Within r2SCAN, BaPdPuS3 (P21/m) is found to have a net magnetization of 0.00 μ_B/atom.
Within r2SCAN+U, Sr4YTi5O15 (C2/m) is found to have a net magnetization of 0.04 μ_B/atom.
La2NS (R-3m, No. 166) was studied in r2SCAN, where its volume-specific absorption cross-section σ_abs/V of a small sphere in H₂O (400–700 nm) equals 7.9 μm²/μm³ and its volume-specific absorption cross-section σ_abs/V of a small sphere in H₂O (700–1350 nm) equals 30 μm²/μm³.
C2H6KN4O4P (Fdd2, No. 43) was studied in r2SCAN+rVV10 and r2SCAN, where its α_e equals 11.8 and its average energy of the polar longitudinal-optic modes equals 54 meV.
Ru5Sc2Si3 (Cmc21, No. 36) was studied in r2SCAN, where its minimum Ru–Si interatomic distance equals 2.34 Å, its minimum Sc–Si interatomic distance equals 2.70 Å and its minimum Sc–Ru interatomic distance equals 2.72 Å.
Within r2SCAN+rVV10 with HSE06 band edges, Ni_Ge in GeS2 (germanium disulphide) (P42/nmc, No. 137) (remark: further charges may be stable) is found to have a (0/1-) defect level above the top of the valence band of 1.04 eV, a (0/1-) defect level below the bottom of the conduction band of 1.22 eV, a (1-/2-) defect level above the top of the valence band of 1.78 eV and a (1-/2-) defect level below the bottom of the conduction band of 0.48 eV.
Within r2SCAN+rVV10, Ba2IP7 (P21/m, No. 11) (evaluated at temperature T = 300 K) is found to have a cubic anharmonic force as a percentage of the harmonic force at classical thermal displacements of 17, a four-phonon scattering as a percentage of all scattering of heat-carrying phonons of 10 and a percentage of lattice thermal conductivity from wave-like tunnelling of 6.
Within HSE06, Al3Ge3Ir2Rh4 (Pmmm, No. 47) is found to have an average volume per atom of 13.7 Å3/atom.
Within PBEsol, the (11-20) surface plane of BGa3N2P2 (P3m1, No. 156) (8.3 Å slab) is found to have a surface energy σ of 0.52 J/m2.
HgIn4P4S (R3m, No. 160) was studied in HSE06, where its formation energy per atom equals -0.33 eV/atom.
Within r2SCAN+U, CaCr2O4 (Pmmn) is found to have an energy separation to the next valence band of the same spin of 0.00 eV.
Within r2SCAN+rVV10, AlPS4 (I222) (at 600 K) is found to have a cubic anharmonic force as a percentage of the harmonic force at classical thermal displacements of 21, a four-phonon scattering as a percentage of all scattering of heat-carrying phonons of 37 and a percentage of lattice thermal conductivity from wave-like tunnelling of 7.
Within PBE0, Al_Si in sinoite (disilicon dinitride oxide) is found to have a (1+/0) defect level above the top of the valence band of 0.43 eV and a (0/1-) defect level above the top of the valence band of 1.16 eV.
Cr2Mg3O8 (C2221, No. 20) was studied in r2SCAN+U, where its ratio of bulk to shear moduli (K/G) equals 1.80, its longitudinal wave speed c_L equals 7.65 km s⁻¹, its S-wave velocity V_S equals 4.32 km s⁻¹, its mean sound speed equals 4.81 km s⁻¹, its Debye temperature θ_D equals 646 K and its glass limit of κ_lat equals 1.8 W/m·K.
Within OFR2, AgHf3Mn2 (P4/mmm, No. 123) is found to have an average DOS within approximately ±0.2 eV of the Fermi level of 0.711 states/eV per atom.
Within r2SCAN, Pd3Cu2Au2 (C2/m) is found to have a mean ε2 over 800–2500 nm (interband only, no Drude term) of 37.
Within r2SCAN+rVV10, As2Te2Se (R-3m) is found to have a net magnetization of 0.00 μ_B/atom.
Within PBEsol, AuSi4Sb2 (C2/m) (+1% biaxial strain in the (001) plane) is found to have an average DOS within approximately ±0.2 eV of the Fermi level of 0.382 states/eV per atom, a strain energy of 2.172 meV per atom and a ⟨σ_∥⟩ (tension positive) of 1.551 GPa.
A self-trapped hole (STH) in CsDyS4 (P4/nbm, No. 125) was studied in r2SCAN+rVV10 (remark: no self-trapped carrier was found), where its trapping energy equals 0.00 eV.
Ca on Y's site in orthorhombic YF3 (Pnma) (in the growth that favours it most) was studied in r2SCAN with HSE06 band edges (remark: further charges may be stable), where its E_f(q = 0, E_F = E_VBM) equals 1.12 eV and its E_f(q = -1, E_F = E_VBM) equals 3.31 eV.
Within r2SCAN+rVV10 with HSE06 band edges, Al_Ge in stannite Ag2CdGeSe4 is found to have a (0/1-) defect level above the top of the valence band of 0.05 eV and a (0/1-) defect level below the bottom of the conduction band of 0.82 eV.
As measured, GeTe (R3m) has a formation enthalpy of -33.4 kJ/mol (298 K). GeTe (F-43m) was studied in HSEsol, where its formation energy per atom equals 0.31 eV/atom.
Within PBEsol, Ge2Sn (Imm2, No. 44) is found to have a softest optical mode frequency at q = 0 (negative if unstable) of 53.07 cm^-1.
Ga substituting for Al in Pt2PdAl (Fmmm) (1 in 8) was studied in r2SCAN+SOC (remark: doubtful: it includes the strain energy of another functional's geometry), where its ΔE_sub equals 0.88 eV.